Calculated properties

Calculations on LaHgHfBi3 (P21/m) with r2SCAN meta-GGA yield a volume of 29.5 Å³ per atom.

Calculations on ZnScGaO₄ (Imma) with r2SCAN meta-GGA yield an isochoric specific heat at 298 K of 0.549 J/(g K).